δ-diyttrium trisulfide
functional: r2SCAN
unit cell volume (30 atoms): 717.9 Å³

KMgPCl₆ [P312, #149]
functional: r2SCAN
unit cell volume: 245.6 Å³
number of atoms in the cell: 9